compound & symmetry & system & functional & remark & result \\
\hline
ordered Zr₀.₅Ti₀.₅O₂ & P2/c, No. 13 & Al-on-Ti substitution & HSE & further charges may be stable & transition level (+/-) above E_v 1.05 eV; transition level (+/-) below E_c 3.70 eV \\
U₃CdNa₄N₈ & R3̄m, No. 166 & H at an interstitial site & r2SCAN with HSE06 band edges & - & donor level (+/0) above E_v 1.78 eV; donor level (+/0) below E_c 0.50 eV \\
SnCdCuAgSe₄ & I4̄, No. 82 & missing Ag atom & HSE & - & acceptor level (0/-) above E_v 0.03 eV; acceptor level (0/-) below E_c 0.58 eV \\
pyrite-type platinum diarsenide & - & Sn-on-As substitution & DD-RSH-CAM & - & acceptor level (0/-) above E_v 0.00 eV; acceptor level (0/-) below E_c 0.37 eV \\
baddeleyite-type hafnium dioxide & - & defect pair of a N-on-O substitution and Cu at an interstitial site & HSE & - & transition level (4+/2+) above E_v 1.12 eV; transition level (4+/2+) below E_c 4.56 eV; double donor level (2+/+) above E_v 1.60 eV; double donor level (2+/+) below E_c 4.09 eV; donor level (+/0) above E_v 2.20 eV; donor level (+/0) below E_c 3.48 eV \\
monoclinic gallia & - & defect pair of a Li-on-Ga substitution and a Li-on-Ga substitution & PBE0 & - & acceptor level (0/-) above E_v 2.45 eV; transition level (-/3-) above E_v 2.56 eV \\
ordered Sb₂Se₁.₅S₁.₅ & Pmc2₁, No. 26 & missing S atom, Wyckoff position 2b at (0.5, 0.45, 0.27) & r2SCAN+rVV10 with HSE06 band edges & further charges may be stable & transition level (2+/0) above E_v 1.02 eV; transition level (2+/0) below E_c 0.48 eV \\
wurtzite GaN & P63mc & F on N's site next to Li on Ga's site & HSE & - & donor level (+/0) above E_v 0.31 eV; donor level (+/0) below E_c 2.88 eV \\
RbSmO2 & R-3m & O vacancy & r2SCAN with HSE06 band edges & further charges may be stable; 4f levels left out & double donor level (2+/+) above E_v 2.69 eV; double donor level (2+/+) below E_c 2.24 eV; donor level (+/0) above E_v 4.22 eV; donor level (+/0) below E_c 0.71 eV \\
half-Heusler RuTaSb & - & missing Sb atom & DD-RSH-CAM & - & triple acceptor level (2-/3-) above E_v 1.04 eV \\
Sr₇ZrB₆O₁₈ & R3̄, No. 148 & N-on-O substitution, Wyckoff position 18f (0.04, 0.16, 0.38) & r2SCAN with HSE06 band edges & - & donor level (+/0) above E_v 0.62 eV; donor level (+/0) below E_c 5.24 eV; acceptor level (0/-) above E_v 2.26 eV; acceptor level (0/-) below E_c 3.61 eV \\
zinc(II) selenide & - & Br-on-Se substitution & r2SCAN with HSE06 band edges & - & donor level (+/0) above E_v 2.40 eV; donor level (+/0) below E_c 0.02 eV \\
wurtzite magnesium telluride & P6₃mc, No. 186 & O-on-Te substitution & r2SCAN+rVV10 with HSE06 band edges & - & donor level (+/0) above E_v 0.14 eV; donor level (+/0) below E_c 3.24 eV; acceptor level (0/-) above E_v 2.99 eV; acceptor level (0/-) below E_c 0.38 eV \\
MoNb₂O₈ & P1, No. 1 & Mo-on-Nb antisite, at (0, 0, 0), Wyckoff 1a & HSE & further charges may be stable & donor level (+/0) above E_v 2.66 eV; donor level (+/0) below E_c 0.64 eV \\
GaAlN2 & Pmc21 & Fe on Ga's site & HSE & - & donor level (+/0) above E_v 0.25 eV; donor level (+/0) below E_c 4.12 eV; acceptor level (0/-) above E_v 3.09 eV; acceptor level (0/-) below E_c 1.29 eV \\
AgLa₃SiSe₇ & P6₃, No. 173 & missing Si atom & r2SCAN with HSE06 band edges & - & double donor level (2+/+) above E_v 0.75 eV; double donor level (2+/+) below E_c 1.61 eV; donor level (+/0) above E_v 0.79 eV; donor level (+/0) below E_c 1.57 eV; transition level (0/2-) above E_v 1.11 eV; transition level (0/2-) below E_c 1.25 eV \\
Ag₂VO₆As & P1̄, No. 2 & Ni-on-vanadium substitution & r2SCAN with HSE06 band edges & - & double acceptor level (-/2-) above E_v 1.70 eV; double acceptor level (-/2-) below E_c 1.20 eV \\
MgCa₂As₂ & Cmc2₁, No. 36 & H at an interstitial site & HSE & - & transition level (+/-) above E_v 0.93 eV; transition level (+/-) below E_c 0.97 eV \\
α-quartz silicon dioxide & P3₂21, No. 154 & defect pair of an Al-on-Si substitution and a Mg-on-Si substitution & HSE & the host may rearrange around Al_Si–Mg_Si(+1); the host may rearrange around Al_Si–Mg_Si(0) & donor level (+/0) above E_v 1.14 eV; donor level (+/0) below E_c 6.64 eV \\
scheelite-type zirconium germanate & - & Nb-on-Zr substitution & r2SCAN with HSE06 band edges & - & donor level (+/0) above E_v 3.60 eV; donor level (+/0) below E_c 2.18 eV \\
In₂CuAgS₄ & I4̄2m, No. 121 & missing In atom & r2SCAN with HSE06 band edges & - & double donor level (2+/+) above E_v 0.10 eV; double donor level (2+/+) below E_c 0.98 eV \\
SnCdCu₂Te₄ & I4̄2m, No. 121 & Sn-on-Cu antisite & HSE & further charges may be stable & donor level (+/0) above E_v 0.69 eV; donor level (+/0) below E_c 0.02 eV \\
2H-tungsten diselenide & P6₃/mmc, No. 194 & N-on-Se substitution & HSE & - & acceptor level (0/-) above E_v 0.35 eV; acceptor level (0/-) below E_c 1.09 eV \\
AgScS2 & P-3m1 & Ag vacancy & HSE & - & acceptor level (0/-) above E_v 0.01 eV; acceptor level (0/-) below E_c 1.92 eV \\